Simulation summary

Ga$_{2}$In$_{2}$As$_{3}$Sb (Cmm2, #35)
functional: DFT-PBEsol
unit cell volume: 430.0 Å³
number of formula units Z: 2

Tb$_{2}$FeAlO$_{6}$ (P2$_{1}$/c, #14)
functional: PBE+U
unit cell volume (Z = 2): 222.0 Å³
volume per atom: 11.10 Å³

orthorhombic BaNiO₂ (Cmcm)
functional: r2SCAN+U
unit cell volume (Z = 4): 251.2 Å³

CaMn$_{2}$Co$_{5}$ (P6$_{3}$/mmc, #194)
functional: DFT (r2SCAN)
unit cell volume: 225.4 Å³
number of formula units Z: 2

TiTaNb2Co8 (R3m)
functional: DFT (r2SCAN)
unit cell volume (hexagonal axes): 440.6 Å³
number of atoms in the cell: 36

B2 AuCd (Pm-3m)
functional: PET-MAD-S 1.6 (machine-learned potential)
unit cell volume (2 atoms): 37.67 Å³

Zn4Hg2SeSTe4 (C2)
functional: PET-OMat-S (machine-learned potential)
unit cell volume (24 atoms): 700.4 Å³

BiGaO3 (P63/mmc)
functional: DFT (r2SCAN)
unit cell volume: 134.5 Å³
number of atoms in the cell: 10

Hf3Ni (I4/mmm)
functional: DFT-PBEsol
unit cell volume: 292.0 Å³
number of formula units Z: 4

MgRhAgGa (F$\bar{4}$3m, #216)
functional: DFT (r2SCAN)
unit cell volume (16 atoms): 243.7 Å³

BaCuZn$_{2}$ (R$\bar{3}$m, #166)
functional: DFT (r2SCAN)
unit cell volume (hexagonal axes): 281.3 Å³
number of atoms in the cell: 12
volume per atom: 23.44 Å³

YHf$_{5}$N$_{6}$ (C2/m, #12)
functional: DFT (r2SCAN)
unit cell volume (24 atoms): 287.8 Å³
volume per atom: 11.99 Å³

Ga$_{2}$Al$_{2}$P$_{3}$N (P3m1, #156)
functional: SevenNet-0 (machine-learned potential)
unit cell volume (8 atoms): 148.2 Å³

LaHfNbO$_{6}$ (P$\bar{3}$1c, #163)
functional: vdW-DF3-opt1
unit cell volume (Z = 2): 254.7 Å³
volume per atom: 14.15 Å³

PuRu$_{3}$C (Pm$\bar{3}$m, #221)
functional: DFT (LDA)
unit cell volume: 67.86 Å³
number of formula units Z: 1

CoAs$_{2}$ (P2$_{1}$/c, #14)
functional: DFT-PBEsol
unit cell volume: 180.1 Å³
number of formula units Z: 4

Sr$_{5}$Sb$_{2}$OS (P4/mmm, #123)
functional: r2SCAN+rVV10
unit cell volume (Z = 1): 273.1 Å³

Pb2V2O5(SeO3)2 (P-1)
functional: r2SCAN+D3
unit cell volume: 471.2 Å³
number of atoms in the cell: 34

Li$_{6}$Zn$_{2}$In$_{4}$Ga$_{8}$Se$_{12}$S$_{5}$ (P$\bar{3}$m1, #164)
functional: r2SCAN+rVV10
unit cell volume (37 atoms): 847.7 Å³

Ti$_{3}$MoFe$_{2}$ (P4/mmm, #123)
functional: DFT (r2SCAN)
unit cell volume: 82.50 Å³
number of atoms in the cell: 6

GeSi$_{2}$O$_{6}$ (C2, #5)
functional: DFT-PBEsol
unit cell volume: 236.5 Å³
number of atoms in the cell: 18

LaPd$_{5}$Al$_{2}$ (I4/mmm, #139)
functional: DFT-PBEsol
unit cell volume: 257.8 Å³
number of atoms in the cell: 16
volume per atom: 16.11 Å³

Y$_{2}$ScO$_{4}$ (Cmc2$_{1}$, #36)
functional: DFT (r2SCAN)
unit cell volume (Z = 4): 359.2 Å³
volume per atom: 12.83 Å³

Cu3I2Cl (Imm2)
functional: r2SCAN+D4
unit cell volume: 289.0 Å³
number of atoms in the cell: 12